Calculated properties

Crystal  Symmetry  Functional  ρλ product along the least favorable axis [×10⁻¹⁶ Ω m²]
Ba5La3S8  R-3m  r²SCAN+rVV10  25.9